Computed values

HfZrTi2O8 (C222, No. 21) by PBEsol -> cell volume 304.1 Å³, number of formula units Z 2
Zn4PS2Cl (I-4, No. 82) by HSE06 -> cell volume 338.1 Å³, number of formula units Z 2
ZnSn2Se3 (I4/mmm, No. 139) by r2SCAN -> cell volume 306.9 Å³, number of atoms in the cell 12
Y2Sc2InN5 (Cm, No. 8) by PBEsol -> cell volume (Z = 2) 254.8 Å³
Si2Ge3C (Imm2, No. 44) by HSEsol -> cell volume 209.8 Å³, number of formula units Z 2, volume per atom 17.48 Å³
MnAu14Ge (Amm2, No. 38) by r2SCAN -> cell volume (32 atoms) 558.1 Å³
La2SCl2 (R-3m) by r2SCAN+rVV10 -> cell volume (hexagonal axes, 15 atoms) 417.0 Å³
InSb5Se4Te5 (Cm, No. 8) by HSE06+D3 -> cell volume 902.8 Å³, number of formula units Z 2
Ba2NbVO6 (I4/mmm, No. 139) by r2SCAN+U -> cell volume 265.8 Å³, number of atoms in the cell 20
ScInN2 (P-3m1, No. 164) by PET-MAD-S 1.6 (machine-learned potential) -> cell volume 142.9 Å³, number of formula units Z 3
face-centered cubic Hf by optB88-vdW -> cell volume (4 atoms) 89.38 Å³, volume per atom 22.35 Å³
Ag3Al5 (Pmmm, No. 47) by r2SCAN+SOC -> cell volume 132.1 Å³, number of atoms in the cell 8
Ti5Si (Cmmm, No. 65) by PBEsol (remark: doubtful: it relaxed to a cell whose proportions differ from the given one's by over 8%) -> cell volume (12 atoms) 187.0 Å³
HfCo3B (Pm-3m, No. 221) by r2SCAN -> cell volume 55.81 Å³, number of atoms in the cell 5
Zn2ZrTiN4 (P3m1, No. 156) by HSEsol -> cell volume 89.36 Å³, number of formula units Z 1
RbAg2CuS2 (I4/mmm, No. 139) by PBEsol -> cell volume 279.1 Å³, number of formula units Z 2